Ba2SrO3 (Immm), Sr vacancy, in the growth that favours it most by r2SCAN with HSE06 band edges (remark: further charges may be stable) → formation energy with Fermi level at valence band top (charge -1) 3.15 eV, formation energy with Fermi level at valence band top (charge -2) 4.03 eV
Ba<sub>2</sub>ZnSi<sub>2</sub>O<sub>7</sub> (C2/c), Li at the Zn position, defect formation energy minimized over growth conditions by r2SCAN with HSE06 band edges (remark: further charges may be stable) → formation energy with Fermi level at valence band top (charge 0) 1.37 eV, formation energy with Fermi level at valence band top (charge -1) 2.90 eV
lead diselenide (PbSe<sub>2</sub>) (Pa-3), interstitial H atom, defect formation energy minimized over growth conditions by r2SCAN+rVV10 with HSE06 band edges → formation energy with Fermi level at valence band top (charge 0) 0.65 eV, formation energy with Fermi level at valence band top (charge -1) 0.65 eV
Bi3NbO7 (P-1), Bi vacancy, site 2i at 0.27 0.54 0.87, in the growth that favours it most by r2SCAN with HSE06 band edges (remark: By its imaginary polar vibration the perfect crystal would distort at 0 K, and these numbers are for the undistorted form) → formation energy with Fermi level at valence band top (charge +2) 1.94 eV, formation energy with Fermi level at valence band top (charge +1) 2.58 eV, formation energy with Fermi level at valence band top (charge -3) 5.65 eV
h-boron nitride, O at the N position, defect formation energy minimized over growth conditions by r2SCAN+rVV10 with HSE06 band edges (remark: further charges may be stable; The perfect crystal gains by a distortion that a defect or a carrier set off in another calculation, so it is probably unstable at 0 K, and these numbers are for the undistorted form) → formation energy with Fermi level at valence band top (charge +1) -1.64 eV
orthorhombic-I ZrO2 (Pbca), Sc on Zr's site, in the growth that favours it most by r2SCAN with HSE06 band edges → formation energy with Fermi level at valence band top (charge -1) 2.70 eV
In<sub>2</sub>Se<sub>2</sub>S (I4<sub>1</sub>md), interstitial S, defect formation energy minimized over growth conditions by r2SCAN+rVV10 with HSE06 band edges → formation energy with Fermi level at valence band top (charge +2) 0.34 eV, formation energy with Fermi level at valence band top (charge +1) 0.72 eV, formation energy with Fermi level at valence band top (charge 0) 0.51 eV, formation energy with Fermi level at valence band top (charge -1) 2.62 eV, formation energy with Fermi level at valence band top (charge -2) 4.13 eV
Y6PdBr10 (P-1), O on Br's site, site 2i at 0.45 0.82 0.09, in the growth that favours it most by r2SCAN+rVV10 with HSE06 band edges (remark: further charges may be stable) → formation energy with Fermi level at valence band top (charge -1) 1.60 eV
Cd<sub>2</sub>ZnSe<sub>2</sub>S (Cmc2<sub>1</sub>), F at the S position, defect formation energy minimized over growth conditions by r2SCAN+rVV10 with HSE06 band edges → formation energy with Fermi level at valence band top (charge +1) -0.40 eV, formation energy with Fermi level at valence band top (charge 0) 1.54 eV, formation energy with Fermi level at valence band top (charge -1) 3.12 eV
Ag<sub>3</sub>PSe<sub>4</sub> (Pmn2<sub>1</sub>), Br at the Se position, Wyckoff site 2a, (x, y, z) = (0, 0.81, 0.07), atomic chemical potentials minimizing the defect formation energy by r2SCAN with HSE06 band edges → formation energy with Fermi level at valence band top (charge +1) 0.75 eV, formation energy with Fermi level at valence band top (charge 0) 1.36 eV, formation energy with Fermi level at valence band top (charge -1) 2.06 eV
barium tetragermanate-type BaSi<sub>4</sub>O<sub>9</sub> (P321), vacancy on the O sublattice, Wyckoff site 6g, x = 0.11, y = 0.79, z = 0.33, growth conditions minimizing the defect's E<sub>form</sub> by r2SCAN with HSE06 band edges → formation energy with Fermi level at valence band top (charge +2) -5.43 eV, formation energy with Fermi level at valence band top (charge +1) -1.21 eV, formation energy with Fermi level at valence band top (charge 0) 1.57 eV, formation energy with Fermi level at valence band top (charge -1) 7.55 eV, formation energy with Fermi level at valence band top (charge -2) 13.91 eV
Mg<sub>3</sub>MoN<sub>4</sub> (Pmn2<sub>1</sub>), vacancy on the N sublattice, Wyckoff position 4b (0.23, 0.68, 0.6), chemical potentials fixed by the host's decomposition products by r2SCAN with HSE06 band edges (remark: further charges may be stable) → formation energy with Fermi level at valence band top (charge +3) -0.69 eV, formation energy with Fermi level at valence band top (charge +2) -0.90 eV, formation energy with Fermi level at valence band top (charge +1) -0.04 eV, formation energy with Fermi level at valence band top (charge 0) 3.03 eV, formation energy with Fermi level at valence band top (charge -1) 6.63 eV, formation energy with Fermi level at valence band top (charge -2) 11.26 eV
ordered In<sub>0.75</sub>Al<sub>0.25</sub>Sb (I-42m), interstitial In, defect formation energy minimized over growth conditions by r2SCAN+rVV10 with HSE06 band edges (remark: further charges may be stable) → formation energy with Fermi level at valence band top (charge +2) 1.60 eV, formation energy with Fermi level at valence band top (charge +1) 1.40 eV, formation energy with Fermi level at valence band top (charge 0) 2.23 eV
m-hafnium(IV) oxide, Y at the Hf position, defect formation energy minimized over growth conditions by r2SCAN with HSE06 band edges → formation energy with Fermi level at valence band top (charge +1) 1.62 eV, formation energy with Fermi level at valence band top (charge 0) 2.07 eV, formation energy with Fermi level at valence band top (charge -1) 2.82 eV
Cs<sub>2</sub>Ni<sub>3</sub>S<sub>4</sub> (P6<sub>3</sub>/mmc), interstitial Li atom, defect formation energy minimized over growth conditions by r2SCAN+rVV10 with HSE06 band edges (remark: further charges may be stable) → formation energy with Fermi level at valence band top (charge +1) 0.18 eV, formation energy with Fermi level at valence band top (charge -1) 5.39 eV
chalcopyrite magnesium silicon diphosphide, vacancy on the Si sublattice, defect formation energy minimized over growth conditions by r2SCAN with HSE06 band edges → formation energy with Fermi level at valence band top (charge -3) 8.99 eV, formation energy with Fermi level at valence band top (charge -4) 11.30 eV
GeSiS4 (I-4), P on Si's site, in the growth that favours it most by r2SCAN with HSE06 band edges (remark: further charges may be stable) → formation energy with Fermi level at valence band top (charge +1) -1.48 eV, formation energy with Fermi level at valence band top (charge 0) 1.20 eV, formation energy with Fermi level at valence band top (charge -1) 3.78 eV
barium disilicate (BaSi<sub>2</sub>O<sub>5</sub>) (Pnma), Fe at the Si position, defect formation energy minimized over growth conditions by r2SCAN with HSE06 band edges (remark: further charges may be stable) → formation energy with Fermi level at valence band top (charge -1) 4.13 eV, formation energy with Fermi level at valence band top (charge -2) 9.82 eV, formation energy with Fermi level at valence band top (charge -3) 17.14 eV
BeZnSi<sub>2</sub>As<sub>4</sub> (I-4), vacancy on the Be sublattice, defect formation energy minimized over growth conditions by r2SCAN with HSE06 band edges → formation energy with Fermi level at valence band top (charge +2) 2.48 eV, formation energy with Fermi level at valence band top (charge 0) 2.09 eV, formation energy with Fermi level at valence band top (charge -1) 2.31 eV, formation energy with Fermi level at valence band top (charge -2) 2.82 eV
luzonite-type In<sub>0.25</sub>Ga<sub>0.75</sub>N, vacancy on the N sublattice, equilibrated with the crystal's decomposition phases by r2SCAN with HSE06 band edges → formation energy with Fermi level at valence band top (charge +3) -0.15 eV, formation energy with Fermi level at valence band top (charge +2) 0.00 eV, formation energy with Fermi level at valence band top (charge +1) 0.29 eV, formation energy with Fermi level at valence band top (charge 0) 2.42 eV
sulvanite-type copper vanadium telluride, Mo at the vanadium position, defect formation energy minimized over growth conditions by r2SCAN+rVV10 with HSE06 band edges (remark: further charges may be stable) → formation energy with Fermi level at valence band top (charge +1) -0.30 eV, formation energy with Fermi level at valence band top (charge 0) 0.48 eV, formation energy with Fermi level at valence band top (charge -1) 1.41 eV
TiFeRuSi (F-43m), B at the Si position, defect formation energy minimized over growth conditions by r2SCAN with HSE06 band edges → formation energy with Fermi level at valence band top (charge 0) 2.94 eV, formation energy with Fermi level at valence band top (charge -1) 2.95 eV
potassium metatitanate (K<sub>2</sub>TiO<sub>3</sub>) (Cmcm), Al at the Ti position, defect formation energy minimized over growth conditions by r2SCAN with HSE06 band edges → formation energy with Fermi level at valence band top (charge +1) 0.74 eV, formation energy with Fermi level at valence band top (charge -1) 3.17 eV
CaB<sub>4</sub>S<sub>7</sub> (Pmn2<sub>1</sub>), Be at the B position, 4b site (0.25, 0.17, 0.39), under growth conditions most favorable to the defect by r2SCAN with HSE06 band edges (remark: further charges may be stable) → formation energy with Fermi level at valence band top (charge +1) 1.24 eV, formation energy with Fermi level at valence band top (charge 0) 1.22 eV, formation energy with Fermi level at valence band top (charge -1) 1.86 eV